First-principles data

formula  symmetry  method  result
W2Zr2C3  #160  PBEsol  cell volume V (hexagonal axes, Z = 3) 261.1 Å³
AlGa2P3  #119  PBEsol  volume of the conventional unit cell 242.8 Å³; number of atoms in the cell 12; volume per atom 20.23 Å³
LuGeCl7  P-3  HSEsol  unit cell volume 631.8 Å³; number of atoms in the cell 18
ScSbSe3  P21/m  PET-OMat-S+D3(BJ) (machine-learned potential)  unit cell volume (Z = 2) 255.6 Å³
SnAuLu  #216  r2SCAN  conventional cell volume 287.9 Å³; number of atoms in the cell 12
NiPtTi2Si2  #160  r2SCAN  unit cell volume (hexagonal axes, Z = 3) 280.2 Å³
InGeBi  #8  HISS  unit cell volume 314.2 Å³; number of formula units Z 4
ScZrS  P4/nmm  MACE-MPA-0 (machine-learned potential)  cell volume 121.2 Å³; number of formula units Z 2
NaCl-type PuAs  -  r2SCAN  unit cell volume 211.8 Å³; number of formula units Z 4
1T-TiTe2  #164  r2SCAN+rVV10  cell volume 81.93 Å³; number of atoms in the cell 3; volume per atom 27.31 Å³
ordered In0.5Al0.5S  #15  r2SCAN  unit cell volume (16 atoms) 395.9 Å³
NiIrSi  #216  r2SCAN  unit-cell volume (Z = 4) 167.0 Å³; volume per atom 13.92 Å³